Calculated properties

LDA predicts that half-Heusler ScNiSb in F-43m has a volume of the unit cell (12 atoms) of 211.8 Å³ and a volume per atom of 17.65 Å³.